First-principles data

crystal	space group	functional	remark	formation energy per atom [eV/atom]
shandite-type Ni3In2S2	-	r²SCAN	-	-0.49
V2Si2O7	P-1	r²SCAN+U	-	-2.81
hexagonal CrGeN2	P6_3/mmc	HSE06	-	0.40
triclinic Fe2TiV3(PO4)6	P1	r²SCAN+U	-	-2.50
tetragonal BaInGa	P4/nmm	r²SCAN	-	-0.54
tetragonal Fe2Ge3	P-4c2	r²SCAN+D4	-	0.07
Pt10SnPb	Pmmm	HSE06	-	-0.23
tetragonal Pd6AlTe	P4/mmm	r²SCAN	-	-0.40
PtCo5	P-62m	LDA	-	-0.02
Cs3Sb2Br3Cl6	P-3m1	r²SCAN+rVV10	-	-1.58
monoclinic Sr3PtGa3	C2/m	r²SCAN	-	-0.65
GaAlAsN	P3m1	RPA@r²SCAN	-	-0.32
Pb4Sn2SeSTe4	Cm	vdW-DF-cx	doubtful: it includes the strain energy of another functional's geometry	-0.42
monoclinic FrNp2O7	P2/m	r²SCAN	-	-2.69
orthorhombic InSn4Se5	Immm	r²SCAN+rVV10	-	-0.45
tetragonal CH5B9Br5Cs	P4/nmm	r²SCAN+rVV10	-	-0.45